Formula	Symmetry	Method	Result
Ta3B2	P4/mbm	PET-OMat-S (machine-learned potential)	unit-cell volume 127.3 Å³; number of atoms in the cell 10
Ta6FeSb2	P-62m	r²SCAN	unit-cell volume (9 atoms) 161.1 Å³